Simulation summary

We ran r2SCAN+U on YCr$_2$MoO$_6$ (yttrium chromium molybdenum oxide) (R3, no. 146) and found that its calculated nonpolar reference bandgap is 1.07 eV.

We ran r2SCAN+U on Fr$_2$TlMo$_3$F$_{12}$ (francium thallium molybdenum fluoride) (R$\bar{3}$m, no. 166) and found that its mean Bader atomic volume of francium is 43.8 Å3, its mean Bader atomic volume of thallium is 28.9 Å3, its mean Bader atomic volume of molybdenum is 12.9 Å3 and its mean Bader atomic volume of fluorine is 16.1 Å3.